r2SCAN+rVV10 shifted to the HSE06 gap gives monoclinic LiBeInBr4 (P2_1/m) a refractive index at 589 nm (at 7° from a) of 2.03, a refractive index at 589 nm (along b) of 2.04 and a refractive index at 589 nm (nearly perpendicular to the ab plane) of 2.10.